1. CrRh6Zn5 (Cmmm): DFT (r2SCAN) bulk modulus 198 GPa
2. Ba10O26P6 (P-1): DFT (r2SCAN) bulk modulus 66 GPa
3. Lu3In3Se2S4 (P1): DFT (PBEsol) bulk modulus 32 GPa
4. Co5Cu (P-6m2): MEAM (force field) bulk modulus 194 GPa